When monoclinic KO₁₂P₄Tb (#4) is calculated with r2SCAN shifted to the HSE06 gap (remark: 4f levels left out), the direct optical absorption onset E_onset at 1 μm⁻¹ is 8.23 eV, the computed absorption onset energy minus bandgap is 0.81 eV, the direct optical absorption onset E_onset at 10 μm⁻¹ is 8.78 eV, the linear absorption coefficient (direct transitions, 589 nm) is 0.00 per μm and the ideal solar conversion efficiency of a 0.5 micron thick PV cell without phonon-assisted absorption is 0.0 %. We ran r2SCAN + spin-orbit coupling on hole transport in cubic rubidium calcium hydride (#221) and found that its thermoelectric power at 600 K and a carrier density of 1e+18 cm⁻³ is 846 μV/K, its thermoelectric power at 600 K and a carrier density of 1e+19 cm⁻³ is 648 μV/K, its thermoelectric power at 600 K and a carrier density of 1e+20 cm⁻³ is 450 μV/K and its thermoelectric power at 600 K and a carrier density of 1e+21 cm⁻³ is 254 μV/K. We ran HSE on a vacant Ti site (Va_Ti) in tetragonal strontium titanate (remark: further charges may be stable; By its imaginary polar vibration the perfect crystal would distort at 0 K, and these numbers are for the undistorted form) and found that its (0/+2) charge transition level above the VBM is 1.14 eV, its (0/+2) charge transition level below the CBM is 2.24 eV, its (-4/0) charge transition level above the VBM is 1.16 eV and its (-4/0) charge transition level below the CBM is 2.23 eV. We ran r2SCAN+U shifted to the HSE06 gap on monoclinic CuFeO₁₂V₄ (#5) and found that its computed absorption onset energy minus bandgap is 0.03 eV, its direct optical absorption onset E_onset at 10 μm⁻¹ is 1.55 eV, its linear absorption coefficient (direct transitions, 589 nm) is 19 per μm and its ideal solar conversion efficiency of a 0.5 micron thick PV cell without phonon-assisted absorption is 32.1 %. We ran r²SCAN on Ti6MoAl (R-3m) and found that its Ti 3d electron count per atom (filled states) is 2.9, its normalized first moment of the occupied Ti 3d projected density of states about EF is -1.24 eV, its Mo 4d electron count per atom (filled states) is 5.5, its normalized first moment of the occupied Mo 4d projected density of states about EF is -1.60 eV, its Al 3p electron count per atom (filled states) is 2.8 and its normalized first moment of the occupied Al 3p projected density of states about EF is -2.25 eV. We ran r²SCAN on an isolated Sc solute atom in delta-AuSn (#194) (remark: it replaces Sn; with a chemical potential of -0.26 eV for the replaced atom) and found that its ΔH_sol (elemental solute reference) is -1.51 eV. We ran r2SCAN+rVV10 on 1L HfS₂ in contact with PtTe₂ and found that its unrelaxed work of adhesion is 0.270 J/m², its vertical distance between the monolayer and the surface is 3.40 Å, its contact work function is 4.37 eV and its vacuum level shift on adding the 2D layer is 0.747 eV. When orthorhombic Cu2GeSe3 (Imm2) (-1% biaxial strain in the (001) plane) is calculated with GGA-PBEsol, the lowest optical phonon frequency at Γ (imaginary shown as negative) is 51.49 cm⁻¹.